First-principles data

1. LaCuMnSe3 in P21/m, at 300 kelvin: r2SCAN meta-GGA frequency below which heat is carried in 100 nm grains (50%) 44 cm-1, frequency below which heat is carried in 100 nm grains (90%) 114 cm-1
2. SrCaSeS in R3m, at 600 K: r²SCAN+rVV10 frequency below which heat is carried in 100 nm grains (50%) 76 cm-1, frequency below which heat is carried in 100 nm grains (90%) 144 cm-1
3. molybdenum triiodide (MoI3) in P63/mcm, at 300 kelvin: r²SCAN+U+rVV10 frequency below which heat is carried in 100 nm grains (50%) 38 cm-1, frequency below which heat is carried in 100 nm grains (90%) 134 cm-1
4. EuSnTeO6 in P312, at 300 kelvin: r2SCAN meta-GGA frequency below which heat is carried in 100 nm grains (50%) 69 cm-1, frequency below which heat is carried in 100 nm grains (90%) 200 cm-1
5. CdPtCl6 in P-31c, at 300 K: r²SCAN+rVV10 frequency below which heat is carried in 100 nm grains (50%) 32 cm-1, frequency below which heat is carried in 100 nm grains (90%) 69 cm-1
6. SrAu2S4 in I41/a, at 300 K: r2SCAN meta-GGA frequency below which heat is carried in 100 nm grains (50%) 44 cm-1, frequency below which heat is carried in 100 nm grains (90%) 100 cm-1
7. yttrium iodide (YI3) in R-3, at 300 kelvin: r²SCAN+rVV10 frequency below which heat is carried in 100 nm grains (50%) 27 cm-1, frequency below which heat is carried in 100 nm grains (90%) 72 cm-1
8. BaBe2N2 in I4/mcm, at 600 kelvin: r2SCAN meta-GGA frequency below which heat is carried in 100 nm grains (50%) 345 cm-1, frequency below which heat is carried in 100 nm grains (90%) 552 cm-1
9. LaMnO4 in I41/amd, at 300 kelvin: r²SCAN+U frequency below which heat is carried in 100 nm grains (50%) 69 cm-1, frequency below which heat is carried in 100 nm grains (90%) 173 cm-1
10. TiV3O8 in P1, at 600 K: r²SCAN+U frequency below which heat is carried in 100 nm grains (50%) 101 cm-1, frequency below which heat is carried in 100 nm grains (90%) 347 cm-1
11. lanthanum aluminate (LaAlO3) in Cmcm, at 600 kelvin: r2SCAN meta-GGA frequency below which heat is carried in 100 nm grains (50%) 63 cm-1, frequency below which heat is carried in 100 nm grains (90%) 385 cm-1
12. ZnBeTe2 in Pmn21, at 600 kelvin: r²SCAN+rVV10 frequency below which heat is carried in 100 nm grains (50%) 59 cm-1, frequency below which heat is carried in 100 nm grains (90%) 112 cm-1
13. CaCoP2O7 in P-1, at 600 kelvin: r²SCAN+U frequency below which heat is carried in 100 nm grains (50%) 106 cm-1, frequency below which heat is carried in 100 nm grains (90%) 954 cm-1
14. BaIn2Te2S2 in Cccm, at 300 kelvin: r²SCAN+rVV10 frequency below which heat is carried in 100 nm grains (50%) 39 cm-1, frequency below which heat is carried in 100 nm grains (90%) 120 cm-1
15. Cu3VSe2S2 in Cmm2, at 600 kelvin: r2SCAN meta-GGA frequency below which heat is carried in 100 nm grains (50%) 49 cm-1, frequency below which heat is carried in 100 nm grains (90%) 78 cm-1
16. TiCoBi in F-43m, at 600 kelvin: r2SCAN meta-GGA frequency below which heat is carried in 100 nm grains (50%) 77 cm-1, frequency below which heat is carried in 100 nm grains (90%) 205 cm-1
17. Ba2Cu(PO4)2 in C2/m, at 600 kelvin: r2SCAN meta-GGA frequency below which heat is carried in 100 nm grains (50%) 58 cm-1, frequency below which heat is carried in 100 nm grains (90%) 314 cm-1
18. MgHgZn2Se4 in I-42m, at 300 kelvin: r²SCAN+rVV10 frequency below which heat is carried in 100 nm grains (50%) 56 cm-1, frequency below which heat is carried in 100 nm grains (90%) 113 cm-1
19. ZnWN2 in P63/mmc, at 300 kelvin: r2SCAN meta-GGA frequency below which heat is carried in 100 nm grains (50%) 150 cm-1, frequency below which heat is carried in 100 nm grains (90%) 236 cm-1
20. Sr2CaSe3 in P-3m1, at 600 K: r²SCAN+rVV10 frequency below which heat is carried in 100 nm grains (50%) 79 cm-1, frequency below which heat is carried in 100 nm grains (90%) 128 cm-1
21. Sr9Cu2Zn4O14 in C2/m, at 600 kelvin: r2SCAN meta-GGA frequency below which heat is carried in 100 nm grains (50%) 55 cm-1, frequency below which heat is carried in 100 nm grains (90%) 156 cm-1